According to HSE, B5P3AsSb [R3m] has a volume of 13 Å³ per atom.

At the HSE06 + spin-orbit coupling level, In2TeSe [P-6m2] shows a undoped conductivity over relaxation time (300 K) of 1e-05 ×10¹⁸ per Ω m s, a undoped conductivity over relaxation time (600 K) of 0.0081 ×10¹⁸ per Ω m s and a undoped conductivity over relaxation time (900 K) of 0.094 ×10¹⁸ per Ω m s.

According to r2SCAN+rVV10, indium oxide fluoride (InOF) [P21/m] has a net magnetic moment of 0.0 μB per atom.

At the r²SCAN level, RhNbO4 [I41md] shows a mean longitudinal polar phonon of 52 meV.

According to r2SCAN+rVV10, Fr2NaGaP2 [Ibam] has an energy above hull of 0.0 meV/atom, a density of 5.57 g/cm³ and a formation energy with spin-orbit coupling of -0.588 eV/atom.

According to r²SCAN, BaLaFeTaO6 [I-4] ([100] axis strained uniaxially by -1.6%) has a spin polarisation near the Fermi level of -100 %.

At the r2SCAN with HSE06 band edges level, a Cu vacancy in CuInSiS4 [I-4] (remark: further charges may be stable) shows a zero phonon line (electron capture at charge 0) of 2.29 eV, a relaxation energy (electron capture at charge 0) of 0.21 eV, a mean phonon energy (electron capture at charge 0) of 37 meV, a lower bound on the Huang Rhys factor (electron capture at charge 0) of 5.8, a classical barrier to nonradiative capture (electron capture at charge 0) of 5.11 eV and an emission peak if radiative (electron capture at charge 0) of 2.07 eV.

At the r²SCAN level, neutral interstitial H in BaPtAl6 [P4/mmm] (cell size N_atoms = 32) shows a largest shift of a host atom of 0.179 Å.